First-principles data

* NiCo$_{2}$Pd (space group P4mm): PBEsol+DMFT calculated band gap 0.00 eV
* Sr$_{3}$Pa$_{2}$PuAs$_{6}$ (space group C2/m): r²SCAN+rVV10 Bader volume averaged over Sr sites 19.7 Å³, Bader volume averaged over Pa sites 21.9 Å³, Bader volume averaged over Pu sites 22.4 Å³, Bader volume averaged over As sites 34.7 Å³